Simulation summary

LDA predicts that CsK2F3 (space group P-3m1) has a mean high-frequency relative permittivity of 2.200, an orientationally averaged refractive index in the long-wavelength limit of 1.483 and a signed birefringence (n_ε − n_ω) of -0.015.
r2SCAN gives LiGeNO (space group Pmmn) a mean high-frequency relative permittivity of 4.758 and an orientationally averaged refractive index in the long-wavelength limit of 2.181.